First-principles data

formula, space group, system, theory, remark, result
HfRh3B, "Pm-3m, No. 221", hole-type charge carriers, r2SCAN with spin–orbit coupling, "The undoped crystal's own electrons and holes change the coefficient by 10 μV/K or more up to 10²⁰ per cm³ at 300 K, up to 10²¹ at 600 K and up to 10²¹ at 900 K, and the second set's often at heavier doping and lower temperature too. Those values, of which some even have their sign reversed, hang on the gap, and on giving electrons and holes the same relaxation time. r2SCAN usually makes a gap too narrow. HSE06 gives these bands a gap of 0.11 eV", Seebeck coefficient at 600 K (doping 1e+18 per cm³) -12 μV/K; Seebeck coefficient at 600 K (doping 1e+19 per cm³) -2 μV/K; Seebeck coefficient at 600 K (doping 1e+20 per cm³) 102 μV/K; Seebeck coefficient at 600 K (doping 1e+21 per cm³) 176 μV/K
Ag3NbTe2Se2, Cmm2, -, r2SCAN+rVV10, -, mean on site force constant (Ag) 75 N/m; mean on site force constant (Nb) 265 N/m; mean on site force constant (Te) 124 N/m; mean on site force constant (Se) 136 N/m
Mg3MnO4, "Pmmm, No. 47", evaluated at temperature T = 600 K, r2SCAN+U, -, median free path (heat carriers) 24 nm; median speed (heat carriers) 5.1 km/s; median lifetime (heat carriers) 4.6 ps
TiF3, "C2/c, No. 15", -, r2SCAN+U and HSE06, -, strongest infrared line 500 cm-1; strongest infrared line's intensity 556 km/mol; total infrared intensity 1950 km/mol; highest polar longitudinal frequency 703 cm-1
Ca3NiSi2, "Pnma, No. 62", -, r²SCAN, -, "electrons per atom (filled shells, Ni 3d) 9.0; band centre from the Fermi level (filled shells, Ni 3d) -1.97 eV; electrons per atom (filled shells, Si 3p) 3.9; band centre from the Fermi level (filled shells, Si 3p) -1.88 eV"
AlMoO3, P21/m, -, "r2SCAN+DMFT on the frontier bands at 600 K, paramagnetic", -, gap of the paramagnet by DMFT on the frontier bands 3.3 eV; lasting local moment by DMFT on the frontier bands 2.9 μB
NaCuAsO4, "I-4, No. 82", -, PBEsol+SOC, -, "largest spin moment on one atom 0.606 μB; largest orbital moment on one atom, in size 0.128 μB"
ordered Mg0.75Hg0.25S, "Pmn21, No. 31", "(110) slab, terminated by HgS over MgS", r²SCAN, -, tensile surface stress averaged over directions -0.1 N/m
C14H15NO2S, "P-1, No. 2", -, r2SCAN+rVV10, -, elastic constant (C24) 0.8 GPa; elastic constant (C25) 0.0 GPa; elastic constant (C26) 2.0 GPa; elastic constant (C34) -2.1 GPa; elastic constant (C35) -1.5 GPa; elastic constant (C36) 1.7 GPa
ZrMoAl6, "P4/mmm, No. 123", -, r²SCAN, -, unscreened plasma energy of free electrons 2.55 eV; least unscreened plasma energy over polarisations 2.44 eV; lowest plasmon 17.35 eV; sunlight absorbed by an opaque piece 48 %; daylight through a 10 nm film 21 %; width of hyperbolic range 0.00 eV
Ca2AlSn, "P21/m, No. 11", -, r²SCAN, -, volume 29 Å³/atom
ZnSiSb2, "I-42d, No. 122", biaxially strained by +0.5% in the (100) plane, DD-RSH-CAM, -, calculated smallest direct gap 1.180 eV
Eu6TaO12, R-3, -, r²SCAN, -, nearest neighbours (Ta–O) 2.00 Å; nearest neighbours (Eu–O) 2.22 Å
C2/m TaAs2(20-1) on P63/mmc La(0001), -, -, r2SCAN+rVV10, -, work of separation 2.77 J/m²; shortest distance across 2.86 Å; contact potential 1.91 eV
MoTlOCl4, -, "P substituting for O in a sheet, 1 in 4", HSE03, -, ionization energy 7.2 eV
A15 V3Au, Pm-3n, -, MACE-MPA-0 (machine-learned potential), -, lowest optical phonon at the zone centre (negative if imaginary) 72.67 cm⁻¹